Calculated properties

Task: estimate the r²SCAN+rVV10 result for Cu$_{2}$HgSiTe$_{2}$Se$_{2}$ (space group C2).
Answer: calculated bandgap energy 0.23 eV

Task: estimate the DFT (r2SCAN) result for AlTa(PO$_{4}$)$_{2}$(SO$_{4}$) (space group Cc).
Answer: atomisation energy per atom including spin-orbit effects 5.70 eV per atom

Q: What does r²SCAN+rVV10 give for Y5GaS9 (space group P-1)?
A: The ΔH$_{f}$ is -2.13 eV per atom.

Task: estimate the DFT (r2SCAN) result for La2PtSn3 (space group Pmm2).
Answer: Pt–Sn nearest-neighbor distance 2.62 Å, nearest-neighbour spacing d(Sn–Sn) 2.81 Å, La–Pt nearest-neighbor distance 3.22 Å and La–Sn nearest-neighbor distance 3.31 Å

Q: What does DFT (r2SCAN) give for Cu$_{2}$PdO$_{4}$ (copper palladium oxide) (space group P$\bar{1}$)?
A: The net spin moment is 0.00 μ_B/atom.

Task: estimate the r²SCAN + SOC result for Mn$_{2}$Ru$_{4}$GaGe (manganese ruthenium gallium germanide) (space group R$\bar{3}$m).
Answer: magnetocrystalline anisotropy K 1.17 MJ/m³ and anisotropy energy E$_{ani}$ 0.39 meV per magnetic atom

Task: estimate the PET-OMat-S (machine-learned potential) result for Al4N3P (space group Amm2).
Answer: Debye temperature derived from elastic moduli 725.2 K

Task: estimate the DFT (r2SCAN) result for LaPd$_{2}$Sb$_{2}$ (lanthanum palladium antimonide) (space group I4/mmm).
Answer: ε$_{2}$ at 3 eV excluding the intraband (Drude) term 8.4 and ε$_{2}$ at 5 eV excluding the intraband (Drude) term 8.1